Simulation summary

1. Sb2Te2Se (space group R3m): r2SCAN shifted to the HSE06 gap + spin-orbit coupling calculated offset of the absorption onset above the band gap 0.13 eV, direct absorption edge (α = 10 μm⁻¹) 0.96 eV, α_dir(589 nm) 100 per μm, η_max of an ideal 0.5 μm thick solar cell (direct transitions only) 4.9 %
2. UBr2Cl (space group #63): r2SCAN+rVV10 shifted to the HSE06 gap calculated offset of the absorption onset above the band gap 0.04 eV, direct absorption edge (α = 10 μm⁻¹) 2.14 eV, η_max of an ideal 0.5 μm thick solar cell (direct transitions only) 25.1 %
3. ScMoO4 (space group Pbcn): r2SCAN+U shifted to the HSE06 gap calculated offset of the absorption onset above the band gap 0.21 eV, direct absorption edge (α = 10 μm⁻¹) 1.74 eV, α_dir(589 nm) 12 per μm, η_max of an ideal 0.5 μm thick solar cell (direct transitions only) 25.1 %
4. K2LiInP2 (space group Ibam): r2SCAN+rVV10 shifted to the HSE06 gap calculated offset of the absorption onset above the band gap 0.17 eV, direct absorption edge (α = 10 μm⁻¹) 2.76 eV, α_dir(589 nm) 0.00 per μm, η_max of an ideal 0.5 μm thick solar cell (direct transitions only) 16.8 %
5. FeRaF6 (space group #12): r2SCAN+U shifted to the HSE06 gap calculated offset of the absorption onset above the band gap 0.26 eV, direct absorption edge (α = 10 μm⁻¹) 4.51 eV, α_dir(589 nm) 0.20 per μm, η_max of an ideal 0.5 μm thick solar cell (direct transitions only) 9.8 %
6. K2EuNb5O15 (space group Pbam): r2SCAN shifted to the HSE06 gap calculated offset of the absorption onset above the band gap 0.33 eV, direct absorption edge (α = 10 μm⁻¹) 3.68 eV, α_dir(589 nm) 0.00 per μm, η_max of an ideal 0.5 μm thick solar cell (direct transitions only) 5.9 %
7. C12H9ClMnN8 (space group #2): r2SCAN+rVV10 shifted to the HSE06 gap calculated offset of the absorption onset above the band gap 0.13 eV, direct absorption edge (α = 10 μm⁻¹) 3.77 eV, α_dir(589 nm) 0.00 per μm, η_max of an ideal 0.5 μm thick solar cell (direct transitions only) 4.8 %
8. K6PdAs2 (space group R-3m): r2SCAN+rVV10 shifted to the HSE06 gap calculated offset of the absorption onset above the band gap 0.47 eV, direct absorption edge (α = 10 μm⁻¹) 1.62 eV, η_max of an ideal 0.5 μm thick solar cell (direct transitions only) 9.5 %